Simulation summary

compound & space group & theory & reflectance at a wavelength of 450 nm [%] & reflectance at a wavelength of 550 nm [%] & reflectance at a wavelength of 633 nm [%] & reflectance at a wavelength of 650 nm [%] \\
\hline
PuCoBC & P4/nmm & r²SCAN & 47 & 52 & 54 & 54 \\
AgIn5Te8 & F-43m & r²SCAN+rVV10 & 41 & 36 & 35 & 34 \\